{"formula": "Ti3O", "sg": "Immm", "xc": "GGA-PBEsol", "unit cell volume [Å³]": 106.0, "number of atoms in the cell": 8}
{"formula": "Y4N3", "sg": "I4/mmm, #139", "xc": "r²SCAN", "unit cell volume (Z = 2) [Å³]": 237.7}
{"formula": "NiFeMn", "sg": "Cm, #8", "xc": "MEAM (force field)", "cell volume V (6 atoms) [Å³]": 70.48}
{"formula": "InAg4Au", "sg": "C2/m, #12", "xc": "PET-OMat-S (machine-learned potential)", "cell volume V (Z = 2) [Å³]": 222.9}
{"formula": "tungsten phosphide", "sg": "I41md, #109", "xc": "GGA-PBE", "conventional cell volume (Z = 4) [Å³]": 117.3}
{"formula": "dichromium pentoxide", "sg": "P1, #1", "xc": "r2SCAN+U", "cell volume V [Å³]": 231.6, "number of formula units Z": 2}
{"formula": "Zr2IrSn", "sg": "P-1", "xc": "r²SCAN", "cell volume V (24 atoms) [Å³]": 494.6}
{"formula": "Ba2I3Br", "sg": "P-4m2, #115", "xc": "PBEsol+D3", "conventional cell volume [Å³]": 257.6, "number of formula units Z": 1}
{"formula": "CdRbF2Br", "sg": "P4mm, #99", "xc": "r²SCAN", "conventional cell volume (5 atoms) [Å³]": 122.0}
{"formula": "Al2InBAs4", "sg": "Amm2, #38", "xc": "GGA-PBEsol", "conventional cell volume [Å³]": 346.0, "number of formula units Z": 2, "volume per atom [Å³]": 21.63}
{"formula": "MoW4V", "sg": "C2/m, #12", "xc": "r²SCAN", "unit cell volume [Å³]": 184.7, "number of formula units Z": 2}
{"formula": "Sn2Pd3Ag2", "sg": "R3m, #160", "xc": "HSE", "unit-cell volume (hexagonal axes) [Å³]": 385.6, "number of formula units Z": 3, "volume per atom [Å³]": 18.36}
{"formula": "MnPd2Pt9", "sg": "P4/mmm", "xc": "HSE", "remark": "doubtful", "volume of the conventional unit cell [Å³]": 181.6, "number of atoms in the cell": 12}
{"formula": "RhLa", "sg": "Cmcm, #63", "xc": "vdW-DF2", "cell volume [Å³]": 211.2, "number of formula units Z": 4, "volume per atom [Å³]": 26.40}
{"formula": "Al3NiPtZnZr3", "sg": "P-6, #174", "xc": "r²SCAN", "volume of the unit cell (9 atoms) [Å³]": 152.7}
{"formula": "Au2Mg5Ba", "sg": "Immm, #71", "xc": "r²SCAN", "unit cell volume [Å³]": 394.2, "number of formula units Z": 2}